LDA predicts that Au$_3$BaSi (R3m) has a conventional cell volume (hexagonal axes, Z = 3) of 330.9 Å³.
r²SCAN gives LaZn3Pb2 (P6/mmm) a conventional cell volume of 144.1 Å³, a number of formula units Z of 1 and a volume per atom of 24.02 Å³.
r²SCAN+rVV10 predicts that CsHgP (Cmcm) has a conventional cell volume of 431.5 Å³ and a number of atoms in the cell of 12.
r²SCAN+rVV10 gives Br$_6$HgPbRb$_2$ (Fm$\bar{3}$m) a conventional cell volume (Z = 4) of 1470 Å³ and a volume per atom of 36.76 Å³.
r²SCAN+U+rVV10 predicts that F$_7$FeSe (P$\bar{3}$m1) has a conventional cell volume of 803.5 Å³ and a number of formula units Z of 6.
PET-MAD-S 1.6 (machine-learned potential) predicts that CuAu-I ordered InGaAs2 (P-4m2) has a conventional cell volume (4 atoms) of 102.3 Å³.
r²SCAN gives barium hexafluorosilicate (R$\bar{3}$m) a conventional cell volume (hexagonal axes, 24 atoms) of 311.9 Å³.
MACE-MPA-0 (machine-learned potential) gives wurtzite cadmium telluride (P6$_3$mc) a conventional cell volume (4 atoms) of 147.4 Å³ and a volume per atom of 36.86 Å³.
GGA-PBEsol gives MoN$_2$Ti (P$\bar{6}$) a conventional cell volume of 123.1 Å³ and a number of formula units Z of 3.
r²SCAN gives AsMgNaO$_4$ (I$\bar{4}$) a conventional cell volume (14 atoms) of 211.7 Å³.
HSE06 predicts that Ag$_3$Pd (I4/mmm) has a conventional cell volume of 135.4 Å³ and a number of atoms in the cell of 8.
PET-OMat-S (machine-learned potential) predicts that GaCu2BS4 (I-4, no. 82) has a conventional cell volume of 265.3 Å³ and a number of atoms in the cell of 16.
r²SCAN gives FrLiPo (P4/nmm) a conventional cell volume of 237.0 Å³ and a number of formula units Z of 2.
GGA-PBE predicts that As$_3$Ga$_2$In$_2$N (R3m) has a conventional cell volume (hexagonal axes, Z = 3) of 553.8 Å³.
GGA-PBEsol gives BiNa$_2$SbSc (P4/nmm) a conventional cell volume (Z = 2) of 302.6 Å³.
Stillinger-Weber (force field) predicts that ZnHgSSe (R3m) has a conventional cell volume (hexagonal axes) of 288.1 Å³, a number of atoms in the cell of 12 and a volume per atom of 24.01 Å³.